A15 AuV3 (Pm-3n, no. 223) | DFT (r2SCAN) | field gradient Vzz (V) -0.24 ×10²¹ V/m² | field gradient's asymmetry (V) 0.59 | quadrupole coupling size (V) 0.306 MHz | highest NQR line (V) 0.063 MHz
NaLuZn2F8 (I422) | DFT (r2SCAN) | formation energy -3.22 eV per atom
As2Te5 (C2/m, no. 12) | r2SCAN+rVV10 | permittivity at 633 nm (ε1) 13 | permittivity at 633 nm (ε2) 24
Ca4GeN4 (P2_1/c, no. 14), Ge-site Al | hybrid DFT (HSE06) | transition level above valence band (0/-1) 0.75 eV | transition level below conduction band (0/-1) 1.70 eV